## CrGe$_3$ (No. 191)
DFT (r2SCAN) results
cell volume V: 156.5 Å³
number of formula units Z: 2

## CoAl$_2$ (No. 164)
EAM (force field) results
cell volume V: 80.61 Å³
number of atoms in the cell: 6